DFT results

[r2SCAN+rVV10 with HSE06 band edges] La3Au3Bi4 in I-43d, Au on the La site (AuLa): N_unpaired (q = -1) = 1, N_unpaired (q = -2) = 0.00
[HSE06 hybrid DFT] InNbF6 in R-3m: theoretical band gap E_g = 4.71 eV
[r2SCAN meta-GGA] ordered Sn0.75Ge0.25O2 in C222: bulk modulus K = 172 GPa
[r2SCAN+SOC] Bi2S3 (bismuth sulphide) in C2/m, p-type transport (remark: The undoped crystal's own electrons and holes change the coefficient by 10 μV/K or more up to 10¹⁹ per cm³ at 600 K and up to 10²⁰ at 900 K, and the second set's often at heavier doping and lower temperature too. Those values, of which some even have their sign reversed, hang on the gap, and on giving electrons and holes the same relaxation time. r2SCAN usually makes a gap too narrow. HSE06 gives these bands a gap of 0.62 eV): maximum power factor per unit relaxation time (PF/τ) at room temperature = 6.0 ×10¹⁰ W/(m K² s), maximum power factor per unit relaxation time (PF/τ) at 600 K = 15 ×10¹⁰ W/(m K² s)